Task: estimate the r2SCAN+U result for BiCrWO₆ (P4₂nm).
Answer: per-axis rms displacement of Bi atoms from equilibrium at 0 K 0.031 Å, per-axis rms displacement of Cr atoms from equilibrium at 0 K 0.037 Å, per-axis rms displacement of W atoms from equilibrium at 0 K 0.026 Å and per-axis rms displacement of O atoms from equilibrium at 0 K 0.057 Å

Q: What does r2SCAN meta-GGA give for MgTa2Pt4Zn (R-3m)?
A: The E_f is -0.60 eV/atom.

Task: estimate the r2SCAN+rVV10 result for C17H15BrO2S (P-1).
Answer: conduction-band effective mass 14.00 m0

Task: estimate the r2SCAN meta-GGA result for SrNiSn3 (I4mm).
Answer: interband ε_2 at 0.5 eV 62, interband ε_2 at 0.75 eV 48, interband ε_2 at 1 eV 28, interband ε_2 at 1.25 eV 22, interband ε_2 at 1.5 eV 29 and interband ε_2 at 2 eV 26

Q: What does r2SCAN meta-GGA give for Pd₅AlSb (P4/mmm) (remark: metallic, and in good metals electrons carry most of the heat)?
A: The ratio of bulk to shear moduli (K/G) is 2.60, the speed of longitudinal sound waves is 4.93 km/s, the speed of sound (transverse waves) is 2.49 km/s, the v_m is 2.79 km/s, the Debye temperature θ_D is 327 K and the κ_ph,min is 0.85 W/m-K.

Q: What does r2SCAN meta-GGA give for V7Mo3Cr2 (I4/mmm)?
A: The spectral position of the reflectivity minimum is 420 nm and the reflectance R(λ_dip) is 56 %.

Task: estimate the DD-RSH-CAM result for a K_Ba center in BaHf(BO₃)₂ (R-3c) (remark: further charges may be stable).
Answer: (0/-) thermodynamic transition level above the valence band edge 1.88 eV and (0/-) thermodynamic transition level below the conduction band edge 6.80 eV

Task: estimate the r2SCAN+rVV10 result for TiSi(110) covered by CuZn(110).
Answer: separation work 2.44 J m⁻², work of adhesion (capped at twice the metal surface energy) 2.44 J m⁻², wetting angle θ 59 deg and interfacial spacing d 1.77 Å

Task: estimate the r2SCAN meta-GGA result for CaPd₂Sb (R-3m).
Answer: EFG tensor eigenvalue V_zz for Ca -2.77 ×10²¹ V/m², η_Q(Ca) 0.00, unsigned quadrupole coupling constant (QCC) of Ca 2.73 MHz, highest Ca NQR frequency 0.585 MHz, EFG tensor eigenvalue V_zz for Pd 9.11 ×10²¹ V/m² and η_Q(Pd) 0.00

Q: What does r2SCANh give for In₂MnSnS₄ (I-42m)?
A: The net magnetic moment μ is 0.00 μB/atom.

Q: What does r2SCAN meta-GGA give for Sr₅NbN₅ (Pbcm)?
A: The Fröhlich α (electrons) is 1.38, the stabilisation energy of the electron polaron is 66 meV, the electron-polaron mass m_pol is 0.53 m0 and the effective LO phonon energy ħω_LO is 47 meV.

Q: What does r2SCAN+rVV10 give for Nb₂VTe₂Se₄ (P3m1)?
A: The site-projected magnetic moment of V is -1.17 μ_B.